Calculated properties

When Y6RuTe5 (space group #12) is calculated with r2SCAN+rVV10, the energy above the convex hull is 0.0 meV atom⁻¹, the cohesive energy per atom is 5.19 eV/atom, the total DOS at the Fermi energy is 0.39 per eV per atom, the unrenormalized Sommerfeld coefficient γ_0 is 11.2 mJ/(mol K²), the theoretical density is 6.05 g/cm3 and the energy of formation including the spin-orbit interaction is -1.406 eV/atom. When BaMgPF (space group P4/nmm) is calculated with r2SCAN, the phonon entropy at 50 K is 11.2 J/(mol K), the phonon entropy at 100 K is 36.8 J/(mol K), the phonon entropy at 200 K is 84.4 J/(mol K), the phonon entropy at 298 K is 119.2 J/(mol K), the phonon entropy at 600 K is 185.6 J/(mol K) and the phonon entropy at 1000 K is 236.0 J/(mol K). When non-crystalline (Ga0.64In0.36)2O3 is calculated with r2SCAN+rVV10 (remark: a learned potential made the glass), the phonon entropy S_ph (T = 300 K) is 2.45 k_B per atom and the ZPVE is 67.4 meV atom⁻¹. When Sc3Fe2Co6Ni (space group #166) is calculated with PBEsol+DMFT, the Sommerfeld parameter γ is 95.65 mJ/(mol K²). We ran r2SCAN, quasi-harmonic to first order, at constant pressure, with the electrons' part, if any on ZrSi2-type HfGe2 and found that its constant-pressure heat capacity C_p at room temperature computed with the r2SCAN functional is 72.9 J/(mol K). When YZn3N3 (space group #194) is calculated with r2SCAN, the C_V at 50 K is 28.0 J/(mol K), the C_V at 100 K is 69.3 J/(mol K), the C_V at 200 K is 118.3 J/(mol K), the C_V at 298 K is 142.8 J/(mol K), the C_V at 600 K is 165.2 J/(mol K) and the C_V at 1000 K is 170.8 J/(mol K). Experimentally, Pt0.7Ni0.3 (alloy, Fm-3m) has a formation enthalpy of -7.238 kJ/mol (298 K, solid solution, from solid Pt and Ni). We ran r2SCAN on Ni3Pt7 (space group #2) and found that its energy above the convex hull is 39 meV atom⁻¹, its cohesive energy per atom is 5.45 eV/atom, its total DOS at the Fermi energy is 0.97 per eV per atom, its unrenormalized Sommerfeld coefficient γ_0 is 22.9 mJ/(mol K²), its theoretical density is 18.08 g/cm3 and its energy of formation including the spin-orbit interaction is -0.067 eV/atom. We ran PET-OMAD-S (machine-learned potential) on NaCl-type ScAs and found that its isotropically averaged linear thermal expansion coefficient (TEC) at room temperature is 11.27 ppm/°C, its Grüneisen constant γ at room temperature is 1.539, its isobaric heat capacity C_p at room temperature is 47.22 J/(mol K) and its entropy S at T = 298.15 K is 60.04 J/(mol K).